compound & symmetry & method & result \\
\hline
HfTi3C4 (hafnium titanium carbide) & C2/m, no. 12 & GGA-PBE & conventional cell volume 173.0 Å³; number of atoms in the cell 16 \\
trigonal Na3InCl6 & - & r2SCAN+D4 & conventional cell volume (20 atoms) 503.5 Å³; volume per atom 25.18 Å³ \\